At the PBEsol+DMFT level, FeIr2Zn (P4/mmm, tetragonal) (+1% (001) biaxial strain) shows a Sommerfeld coefficient of 34.424 mJ/(mol K²).

According to PBEsol+DMFT, ZrNiBi (F-43m, cubic) has a Sommerfeld coefficient of 4.956 mJ/(mol K²).

According to PBEsol+DMFT, the (110) surface of TiPd3Zn2 (P4/mmm) (8.1 Å film) has a Sommerfeld coefficient of 14.124 mJ/(mol K²).

According to PBEsol+DMFT, ZrScRh10 (C2/m, monoclinic) has a Sommerfeld coefficient of 41.66 mJ/(mol K²).

At the PBEsol+DMFT level, IrAg2Ni (I4/mmm) (on the lattice of IrCo2Ni) shows a Sommerfeld coefficient of 14.424 mJ/(mol K²).

At the PBEsol+DMFT level, Co6SiSb (P4/mmm, tetragonal) ([001] axis strained uniaxially by -1.5%) shows a Sommerfeld coefficient of 59.256 mJ/(mol K²).

At the PBEsol+DMFT level, the (110) surface plane of Co3Al (Fm-3m, cubic) (d_slab = 7.9 Å) shows a Sommerfeld coefficient of 118.92 mJ/(mol K²).

At the PBEsol+DMFT level, VNbAs2P2 (Cm, monoclinic) shows a Sommerfeld coefficient of 1.368 mJ/(mol K²).

According to PBEsol+DMFT, TiTaCo3Ir (R3m, rhombohedral) has a Sommerfeld coefficient of 40.206 mJ/(mol K²).

At the PBEsol+DMFT level, CoNiAg2 (P-6m2) shows a Sommerfeld coefficient of 102.24 mJ/(mol K²).

According to PBEsol+DMFT, Cr3Si-type Mo3Pt has a Sommerfeld coefficient of 10.768 mJ/(mol K²).

At the PBEsol+DMFT level, NbNiCo4 (F-43m, cubic) (cell parameters taken from NbIrCo4) shows a Sommerfeld coefficient of 83.28 mJ/(mol K²).